DFT results

r2SCAN+rVV10 gives KNa<sub>2</sub>BiCl<sub>6</sub> (space group R3, #146) a hull distance of 23 meV per atom, a cohesive energy of 3.18 eV/atom, a calculated density of 3.01 g cm⁻³ and a ΔE<sub>f</sub> with SOC of -1.771 eV/atom. r2SCAN+U predicts that MnSnSbO<sub>6</sub> (space group C2/c, #15) has a hull distance of 140 meV per atom, a calculated density of 6.31 g cm⁻³ and a ΔE<sub>f</sub> with SOC of -1.728 eV/atom. r2SCAN+U predicts that Co<sub>3</sub>OF<sub>5</sub> (space group Amm2, #38) has a hull distance of 44 meV per atom and a calculated density of 4.71 g cm⁻³. r2SCAN+rVV10 gives C<sub>10</sub>H<sub>15</sub>N<sub>5</sub>O<sub>2</sub> (space group P-1, #2) a hull distance of 224 meV per atom, a cohesive energy of 4.60 eV/atom and a calculated density of 1.45 g cm⁻³.